DFT results

Q: What does AMSET without the carriers' screening of phonons (r2SCAN's bands fitted to HSE06's, with spin-orbit coupling) give for zinc telluride?
A: The relative contribution of polar optical phonons to hole scattering in the pure crystal at 600 K is 94 %, the ratio of the maximum p-type power factor along the best axis to the worst-axis power factor at the same carrier concentration (AMSET, 600 K) is 1.0, the maximum p-type power factor along the best axis at 600 K from AMSET is 14.7 μW/(cm K²), the AMSET-predicted p-type electrical conductivity at a carrier density of 10¹⁹ cm⁻³ and T = 600 K is 54 S/cm and the AMSET carrier mobility at a p-type doping level of 10¹⁹ cm⁻³ and T = 600 K is 34 cm²/(V s).

Task: estimate the AMSET without the carriers' screening of phonons (r2SCAN's bands fitted to HSE06's, with spin-orbit coupling) result for sodium zinc orthosilicate [Pc, No. 7].
Answer: relative contribution of polar optical phonons to hole scattering in the pure crystal at 600 K 85 %, ratio of the maximum p-type power factor along the best axis to the worst-axis power factor at the same carrier concentration (AMSET, 600 K) 1.6, maximum p-type power factor along the best axis at 600 K from AMSET 1.4 μW/(cm K²), AMSET-predicted p-type electrical conductivity at a carrier density of 10¹⁹ cm⁻³ and T = 600 K 0.00 S/cm and AMSET carrier mobility at a p-type doping level of 10¹⁹ cm⁻³ and T = 600 K 0.0 cm²/(V s)